formula; space group; functional; result
orthorhombic Mg₃Zn₁₃; Amm2; r2SCAN; "⟨q_Bader⟩(Mg) 1.55 e; ⟨q_Bader⟩(Zn) -0.36 e"
orthorhombic MgSnP₁₄; Pnma; r2SCAN; "⟨q_Bader⟩(Mg) 1.62 e; ⟨q_Bader⟩(Sn) 0.80 e; ⟨q_Bader⟩(P) -0.17 e"
orthorhombic Ag₆Zn₆Bi; Immm; r2SCAN; "⟨q_Bader⟩(Ag) -0.18 e; ⟨q_Bader⟩(Zn) 0.14 e; ⟨q_Bader⟩(Bi) 0.24 e"
monoclinic Na₂CrH₂F₈; C2/m; r²SCAN+U; "⟨q_Bader⟩(Na) 0.92 e; ⟨q_Bader⟩(Cr) 2.34 e; ⟨q_Bader⟩(H) 0.76 e; ⟨q_Bader⟩(F) -0.71 e"
Hf2ZrInN; P4/mmm; r2SCAN; "⟨q_Bader⟩(Hf) 1.11 e; ⟨q_Bader⟩(Zr) 1.14 e; ⟨q_Bader⟩(In) -1.27 e; ⟨q_Bader⟩(N) -2.08 e"
trigonal Ti₈Sn₄ON₃; P3̄m1; r2SCAN; "⟨q_Bader⟩(Ti) 1.40 e; ⟨q_Bader⟩(Sn) -0.94 e; ⟨q_Bader⟩(O) -1.55 e; ⟨q_Bader⟩(N) -1.96 e"
orthorhombic rubidium ferrate (Rb₂FeO₄); Pnma; r²SCAN+U; "⟨q_Bader⟩(Rb) 0.89 e; ⟨q_Bader⟩(Fe) 1.86 e; ⟨q_Bader⟩(O) -0.91 e"
SnV6O12; R-3; r²SCAN+U; "⟨q_Bader⟩(Sn) 2.62 e; ⟨q_Bader⟩(V) 2.05 e; ⟨q_Bader⟩(O) -1.24 e"
trigonal BaPbSn; P3m1; r2SCAN; "⟨q_Bader⟩(Ba) 1.24 e; ⟨q_Bader⟩(Pb) -0.58 e; ⟨q_Bader⟩(Sn) -0.65 e"
orthorhombic Ti₁₁Ir₄Ga₉; Cmmm; r2SCAN; "⟨q_Bader⟩(Ti) 1.23 e; ⟨q_Bader⟩(Ir) -1.83 e; ⟨q_Bader⟩(Ga) -0.68 e"
monoclinic Tl₂Nb₃Cl₉; C2/m; r²SCAN+rVV10; "⟨q_Bader⟩(Tl) 0.77 e; ⟨q_Bader⟩(Nb) 1.39 e; ⟨q_Bader⟩(Cl) -0.63 e"
BaSr6Ca8; R-3; r2SCAN; ⟨q_Bader⟩(Ba) 0.44 e
HfTaCAs; P-3m1; r2SCAN; "⟨q_Bader⟩(Hf) 1.80 e; ⟨q_Bader⟩(Ta) 1.63 e; ⟨q_Bader⟩(C) -2.12 e; ⟨q_Bader⟩(As) -1.31 e"
orthorhombic LaCoAl₃; Pnma; r2SCAN; "⟨q_Bader⟩(La) 1.17 e; ⟨q_Bader⟩(Co) -3.36 e; ⟨q_Bader⟩(Al) 0.73 e"
trigonal LiAc₃Co₂O₉; P3̄m1; r²SCAN+U; "⟨q_Bader⟩(Li) 0.90 e; ⟨q_Bader⟩(Co) 1.65 e; ⟨q_Bader⟩(Ac) 2.29 e; ⟨q_Bader⟩(O) -1.23 e"
monoclinic RbNa₂GeF₈; P2/m; r2SCAN; "⟨q_Bader⟩(Rb) 0.92 e; ⟨q_Bader⟩(Na) 0.92 e; ⟨q_Bader⟩(Ge) 2.81 e; ⟨q_Bader⟩(F) -0.70 e"
orthorhombic C₄H₇GaO₈; Ibam; r²SCAN+rVV10; "⟨q_Bader⟩(Ga) 2.06 e; ⟨q_Bader⟩(H) 0.49 e; ⟨q_Bader⟩(C) 1.13 e; ⟨q_Bader⟩(O) -1.25 e"